PET-OMat-S (machine-learned potential) run on Sr3NiAu intermetallic (space group C2/m, no. 12) finished: unit-cell volume = 685.9 Å³, number of atoms in the cell = 20, volume per atom = 34.29 Å³